Computed values

* 2H-MoS₂, C atom occupying a S lattice site next to a missing S atom: r²SCAN E(d = 4.77 Å) − E(nearest pair) for q = -2 (lowest found) 0.57 eV
* wurtzite ZnO, Ga atom occupying a Zn lattice site next to a Li atom occupying a Zn lattice site: r²SCAN E(d = 4.56 Å) − E(nearest pair) for q = 0 (lowest found) 0.16 eV
* diamond-cubic Ge (Fd3̄m), Al substitutional next to a Ga substitutional: r²SCAN E(d = 4.01 Å) − E(nearest pair) for q = -2 (lowest found) -0.39 eV, E(d = 4.71 Å) − E(nearest pair) for q = -2 (lowest found) -0.44 eV, E(d = 5.68 Å) − E(nearest pair) for q = -2 (lowest found) -0.47 eV